According to HSE06, as a correction to r2SCAN+rVV10, ordered AgGaTe0.5Se1.5 (001) in C2 has a surface IP_HSE06 of 5.76 eV and a surface HSE06 electron affinity of 4.39 eV.
According to HSE06, as a correction to r2SCAN+rVV10, the (100) surface of CaY2O4 in Fd-3m has a surface IP_HSE06 of 5.95 eV and an electron affinity χ of the lowest-energy surface calculated with HSE06 of 0.11 eV.